Calculated properties

InAlO3 in R3m by PET-OMAD-S+D3(BJ) (machine-learned potential) -> unit-cell volume (hexagonal axes, 15 atoms) 161.5 Å³
RuMoTi2 in No. 225 by PET-OMat-S (machine-learned potential) -> unit-cell volume 243.0 Å³, number of atoms in the cell 16